Crystal	Symmetry	Functional	Result
P4O7S	Pmn21	r2SCAN+rVV10	cell volume 333.4 Å³; number of formula units Z 2
RhSn4	P4/mmm	DFT-r2SCAN	cell volume (5 atoms) 122.6 Å³
InBP2	P-4m2	DFT-PBE	cell volume 72.42 Å³; number of formula units Z 1; volume per atom 18.10 Å³
CuAlSiTe4	I-4	PET-OMAD-S (machine-learned potential)	cell volume 400.2 Å³; number of atoms in the cell 14
MgSrGe3	Cmcm	PET-MAD-S 1.6 (machine-learned potential)	cell volume 465.8 Å³; number of formula units Z 4
rock-salt germanium monosulfide	-	PET-MAD-S 1.6 (machine-learned potential)	cell volume 159.1 Å³; number of formula units Z 4; volume per atom 19.89 Å³
TiRu2Si	Fm-3m	SCAN	cell volume (16 atoms) 209.6 Å³; volume per atom 13.10 Å³
Zn2Si2P3Sb	C2	SevenNet-0 (machine-learned potential)	cell volume 339.4 Å³; number of formula units Z 2; volume per atom 21.22 Å³
Rb4LiPu3O12	Fmm2	DFT-r2SCAN	cell volume (80 atoms) 1275 Å³
NpRbO4	P21/c	DFT-r2SCAN	cell volume 209.0 Å³; number of atoms in the cell 12
CaB2O4 (calcium metaborate)	C2/c	DFT-r2SCAN	cell volume 307.2 Å³; number of atoms in the cell 28
Sn2ZrS6	C2/m	rVV10	cell volume (18 atoms) 425.5 Å³
WTa5CN5	P3m1	DFT-r2SCAN	cell volume (12 atoms) 129.3 Å³; volume per atom 10.78 Å³
Zn3Sn3Se5Te	C2/m	PET-OMAD-S (machine-learned potential)	cell volume 554.5 Å³; number of atoms in the cell 24; volume per atom 23.10 Å³
Sn3Te5Se	R3	rVV10	cell volume (hexagonal axes, Z = 3) 857.0 Å³; volume per atom 31.74 Å³
RhCs2S2	Ibam	r2SCAN+rVV10	cell volume 617.0 Å³; number of atoms in the cell 20; volume per atom 30.85 Å³
RuWTa4	P4/mmm	DFT-r2SCAN	cell volume (Z = 1) 100.9 Å³; volume per atom 16.81 Å³
AuLi2AsTe4	P-42m	PBE+D4	cell volume (8 atoms) 235.1 Å³
Li2NbBiO6	R3	PET-MAD-S 1.6+D3(BJ) (machine-learned potential)	cell volume (hexagonal axes) 344.3 Å³; number of formula units Z 3
LiAgSO4	I-4	MACE-MPA-0 (machine-learned potential)	cell volume (Z = 2) 207.6 Å³
Sn2Al7GeSiSb7	P3m1	r2SCAN+rVV10	cell volume (18 atoms) 520.4 Å³
HfRuIrAl	F-43m	DFT (LDA)	cell volume 235.8 Å³; number of formula units Z 4
GaZnNi	Pmmm	DFT-r2SCAN	cell volume (Z = 1) 44.28 Å³
NiGeOS	P4/nmm	r2SCAN+rVV10	cell volume 136.9 Å³; number of atoms in the cell 8
CrCu2Cl6	R3	r2SCAN+D3(BJ)	cell volume (hexagonal axes, Z = 3) 571.0 Å³
GeTa2Te6	C2/m	r2SCAN+rVV10	cell volume (Z = 4) 973.4 Å³
Rh2Si	Pnma	revPBE	cell volume (Z = 4) 163.0 Å³
TiMo	Cmme	EAM (force field)	cell volume (8 atoms) 132.3 Å³
B2NP	P3m1	DFT-PBEsol	cell volume (4 atoms) 34.77 Å³
MnSO3 (manganese sulfite)	R-3	r2SCAN+U	cell volume (hexagonal axes) 1165 Å³; number of formula units Z 18
Ba2CaB2Se6	C2/m	SevenNet-l3i5+D3(BJ) (machine-learned potential)	cell volume (Z = 2) 595.4 Å³
BaCsBr3	R3c	r2SCAN+rVV10	cell volume (hexagonal axes, 30 atoms) 1363 Å³